Calculated properties

Task: estimate the r2SCAN result for Zr5Ge3C (P63/mcm).
Answer: magnetic moment 0.00 μB/formula unit